Formula, Symmetry, Functional, Cell volume V [Å³], Number of formula units Z
Ga₅AlN₆, Pm, PET-OMat-S (machine-learned potential), 138.7, 1